Li3BiZn2O6 (space group No. 70), neutral oxygen-site vacancy (V(O)) / r²SCAN+rVV10 / total magnetic moment change ΔM upon vacancy formation: 0.00 μB
HfCr3Ge2 (space group No. 194) / r²SCAN / Im ε_inter at ħω = 0.5 eV: 30 / Im ε_inter at ħω = 0.75 eV: 28 / Im ε_inter at ħω = 1 eV: 33 / Im ε_inter at ħω = 1.25 eV: 33 / Im ε_inter at ħω = 1.5 eV: 25 / Im ε_inter at ħω = 2 eV: 27
MnGa2O4 (space group No. 227) / PBEsol+U / wavenumber ν̃ of the most intense IR line: 376 cm-1 / integrated molar absorption coefficient of the strongest IR band: 2664 km/mol / infrared intensity sum: 4348 km/mol / wavenumber of the highest-lying longitudinal polar phonon: 639 cm-1
LaAg5 (space group No. 191) / r²SCAN / CIELAB lightness: 84 / redness (a*): 2 / color parameter b*: 11 / CIELAB chroma C*: 11
Ta5As4 (space group I4/m) / r²SCAN / Ta c-axis RMS displacement at 298 K: 0.059 Å / rms vibrational amplitude of tantalum in a direction perpendicular to c at 298 K: 0.057 Å / As c-axis RMS displacement at 298 K: 0.065 Å / rms vibrational amplitude of arsenic in a direction perpendicular to c at 298 K: 0.066 Å
ferroelectric SrBi2Nb2O9, electron transport / r²SCAN + SOC / thermopower at 600 K for a doping level of 1e+18 cm⁻³: -637 μV/K / thermopower at 600 K for a doping level of 1e+19 cm⁻³: -439 μV/K / thermopower at 600 K for a doping level of 1e+20 cm⁻³: -242 μV/K / thermopower at 600 K for a doping level of 1e+21 cm⁻³: -67 μV/K
LiY4S5 (space group No. 87) / r²SCAN / ΔEf: -2.23 eV per atom
ZrTaRu2 (space group No. 123), ruthenium-99 Mössbauer spectra / r²SCAN / Ru isomer shift relative to Ru metal: -0.04 mm/s / Ru quadrupole interaction eQV_zz: 0.24 mm/s / zz component of the Ru electric-field-gradient tensor in its principal axis system: 3.08 ×10²¹ V/m² / EFG asymmetry parameter η at the Ru site: 0.40
Ti2Pt2NiCuAl2 (space group No. 115), under uniaxial strain of -3% in the [001] direction, other dimensions fixed / HSE / D(E) averaged from about 0.2 eV below to about 0.2 eV above EF: 0.373 states/eV per atom / total energy per atom referenced to zero strain: 8.609 meV atom⁻¹ / longitudinal stress in uniaxial tension (+) or compression (−): -6.491 GPa
B6C (space group R-3m) / r²SCAN / ΔEf: -0.04 eV per atom
KP (space group No. 19) / r²SCAN+rVV10 / volumetric mass density: 2.14 g/cm^3 / energy above the lowest-energy combination of other phases: -10 meV atom⁻¹ / cohesive energy of the solid: 2.81 eV per atom
R-3m Y2C (0001)/Fm-3m PbF2 (111) / r²SCAN+rVV10 with HSE06 band edges (remark: this method failed a lab check: a barrier's change between two metals on one substrate) / electron Schottky barrier: 1.27 eV / hole Schottky barrier: 4.16 eV
Sc2WNi9 (space group No. 123) / r²SCAN / N(EF) including spin-orbit coupling: 0.34 per eV per atom / E_coh with spin-orbit coupling: 4.99 eV per atom
PbGe3Si8 (space group P3m1) / GFN1-xTB (tight binding) / volume per atom: 24.0 A^3/atom
MnAlSi (space group No. 107) / r²SCAN / average on-site force constant of Mn: 287 N/m / average on-site force constant of Al: 196 N/m / average on-site force constant of Si: 205 N/m
Ca2In (space group Cmcm) / r²SCAN / volumetric mass density: 3.267 g/cm^3 / avg. NN distance rNN: 3.299 Å / a: 3.854 Å / b-axis lattice constant: 18.53 Å / c: 5.550 Å / min. NN distance for In: 3.298 Å
Nb3P6TeO24 (space group R3) / r²SCAN / band gap pressure coefficient: 8.5 meV/GPa / computed volumetric deformation potential of the energy gap: -0.41 eV / computed V(∂Eg^dir/∂V): -0.31 eV / bulk modulus: 48.1 GPa
Mg2ZnSe2S (space group No. 36), aluminum incorporated on the zinc sublattice (Al(Zn)) / HSE (remark: further charges may be stable) / (+/0) donor level above the valence band: 3.48 eV / donor ionization energy (+/0): 0.05 eV
TaNb6Mo5 (space group No. 65) / r²SCAN / CIELAB lightness: 80 / redness (a*): 1 / color parameter b*: -1 / CIELAB chroma C*: 2
Y3Ag3TiS8 (space group No. 166) / r²SCAN / incompressibility: 63 GPa
PaPt3 (space group P63/mmc) / r²SCAN / N(EF) including spin-orbit coupling: 0.45 per eV per atom
Mg2Zr2CuAgAu2 (space group No. 115) / r²SCAN / ΔEf: -0.41 eV per atom
MnCo2 (space group No. 65) / r²SCAN / wavelength of the reflectance dip: 510 nm / reflectivity at the dip wavelength: 49 %
ZnSi0.875Ge0.125N2 (space group No. 33), random solid solution / r²SCAN / mixing enthalpy: 3.1 meV atom⁻¹ / Ω (regular solution model): 0.115 eV per shared site / volumetric mass density: 5.07 g/cm^3 / deviation from Vegard's law, (V − V_Vegard)/V_Vegard: 0.0 %
Ca2Pd6Te (space group No. 12) / r²SCAN / Im ε_inter at ħω = 0.5 eV: 74 / Im ε_inter at ħω = 0.75 eV: 31 / Im ε_inter at ħω = 1 eV: 26 / Im ε_inter at ħω = 1.25 eV: 24 / Im ε_inter at ħω = 1.5 eV: 20 / Im ε_inter at ħω = 2 eV: 13
(10-11) CoNi4 surface (space group No. 166), 4.2 Å thick / PBEsol+DMFT / largest long-lived d-shell local moment in the paramagnetic state: 1.306 μB / maximum instantaneous local moment of a d shell: 1.782 μB / quasiparticle mass renormalization: 3.487
MgAgAs-type ErNiSb, T = 300 K / r²SCAN / Λ_median of heat-carrying phonons: 36 nm / κ-weighted median phonon speed: 2.4 km/s / median lifetime of heat-carrying phonons: 17 ps
BaSr5As3 (space group No. 2) / r²SCAN (remark: the magnetic order is undecided) / maximum magnetic moment on an individual atom: 0.17 μB / μ_0M_s: 0.05 T / magnitude of the spin polarisation P at the Fermi energy: 53 %
La2PdAu3Ge4 (space group No. 99) / r²SCAN / CIELAB lightness: 77 / redness (a*): -2 / color parameter b*: 1 / CIELAB chroma C*: 2
D022 NbAl3 (space group I4/mmm) / GGA-PBEsol / D(E) averaged from about 0.4 eV below to about 0.4 eV above EF: 0.180 states/eV per atom
TiRh2Al3 (space group P4/mmm), +1.5% biaxial strain in the (001) plane, other dimensions held / HISS / frequency of the lowest Γ-point optical mode (negative values denote imaginary frequencies): 114.3 cm-1
P63mc CdS (10-10) on R-3m RbTmS2 (10-14), coincidence cell 4 / r²SCAN+rVV10 with HSE06 band edges (remark: 4f levels left out) / ΔEv (CdS relative to RbTmS2): -0.342 eV / ΔEc (CdS relative to RbTmS2): -1.33 eV